Sc6Pd2Zn (space group No. 71) / r2SCAN / cell volume V (36 atoms) 752.0 Å³
K2CdGeSe3S (space group P2) / r2SCAN / cell volume V (Z = 2) 433.1 Å³
HfNiGa (space group No. 189) / MACE-MPA-0 (machine-learned potential) / cell volume V 139.2 Å³ / number of atoms in the cell 9 / volume per atom 15.46 Å³
Hg4SnSe2Te3 (space group Imm2) / PET-OMAD-S (machine-learned potential) / cell volume V 518.2 Å³ / number of formula units Z 2
Ba2ScSbS6 (space group No. 225) / LDA / cell volume V 949.8 Å³ / number of formula units Z 4
Cu2ZnS3 (space group P63/mmc) / r2SCAN+rVV10 / cell volume V 208.3 Å³ / number of atoms in the cell 12
InGa2N3 (space group No. 44) / PBE / cell volume V (12 atoms) 156.9 Å³ / volume per atom 13.08 Å³
TlIn3ZrTe4 (space group P-1) / MACE-MPA-0 (machine-learned potential) / cell volume V 598.3 Å³ / number of formula units Z 2
BaSrZnWO6 (space group No. 216) / r2SCAN+rVV10 / cell volume V (Z = 4) 514.0 Å³
LaZr3N5 (space group No. 62) / r2SCAN / cell volume V (Z = 4) 490.0 Å³
Fr2Ga2As2O (space group No. 12) / PET-MAD-S 1.6 (machine-learned potential) / cell volume V 392.9 Å³ / number of formula units Z 2
SnNi2S3 (space group No. 164) / PBEsol / cell volume V 196.6 Å³ / number of atoms in the cell 12
BAl3N4 (space group No. 12) / PBEsol / cell volume V (32 atoms) 300.5 Å³
GaSc3N4 (space group No. 123) / PET-OMat-S (machine-learned potential) / cell volume V 89.52 Å³ / number of formula units Z 1
WSiC2 (space group No. 160) / PBEsol / cell volume V (hexagonal axes) 138.5 Å³ / number of atoms in the cell 12 / volume per atom 11.54 Å³
GaBNP (space group No. 156) / r2SCAN / cell volume V 47.73 Å³ / number of formula units Z 1 / volume per atom 11.93 Å³